DFT results

* PuBa3O6 (space group P21/c): r2SCAN+U per-atom electron population of the occupied Ba(5p) states 5.9, mean energy of the filled barium 5p states measured from the valence band edge -11.37 eV, per-atom electron population of the occupied Pu(6d) states 1.7, mean energy of the filled plutonium 6d states measured from the valence band edge -3.33 eV, per-atom electron population of the occupied Pu(5f) states 4.7, mean energy of the filled plutonium 5f states measured from the valence band edge -1.99 eV
* Zr3O3N2 (space group Cmcm), Ni on Zr's site, site 4c at 0 0.19 0.25: r2SCAN with HSE06 band edges donor level (1+/0) above E_v 0.59 eV, donor level (1+/0) below E_c 3.48 eV, acceptor level (0/1-) above E_v 0.89 eV, acceptor level (0/1-) below E_c 3.19 eV, double acceptor level (1-/2-) above E_v 1.64 eV, double acceptor level (1-/2-) below E_c 2.44 eV
* Pd3Ni2 (space group I4/mmm): r2SCAN+DMFT at 600 K with a fixed double counting, paramagnetic DMFT spectral gap in the paramagnetic state 0.0 eV, maximum instantaneous local moment along a single axis (DMFT) 1.05 μ_B, largest PM-state long-lived site magnetic moment along one axis calculated with DMFT 0.59 μ_B
* RuMnSe2 (space group P-4m2), temp. 300 K: r2SCAN+rVV10 cubic anharmonicity of the forces at classical thermal amplitudes as a percentage of the harmonic term 20, percentage contribution of four-phonon processes to the scattering of heat-carrying phonons 7, coherence contribution to lattice thermal conductivity in percent 1
* ErNa3Sb2Te6 (space group C2/m): r2SCAN+rVV10 shifted to the HSE06 gap RI (λ = 589 nm, ⊥ ab plane) 3.81, refractive index n_b at 589 nm 6.88, index of refraction along a at a wavelength of 589 nm 7.08
* In4NAs3 (space group R3m): r2SCAN min. optical phonon freq. at Γ (imag. as negative) 34.51 cm^-1
* (0 1 0)-oriented Sn2InAu4 surface (space group Pbam), slab thickness = 15.6 Å: MS-PBEl mean density of states in a window of roughly ±0.2 eV centred on E_F 0.333 states/eV per atom
* Rh2ZrY (space group P4/mmm): r2SCAN per-atom electron population of the occupied Y(4d) states 2.0, normalized first moment of the occupied Y 4d projected density of states about E_F -2.62 eV, per-atom electron population of the occupied Zr(4d) states 2.8, normalized first moment of the occupied Zr 4d projected density of states about E_F -3.18 eV, per-atom electron population of the occupied Rh(4d) states 8.4, normalized first moment of the occupied Rh 4d projected density of states about E_F -2.93 eV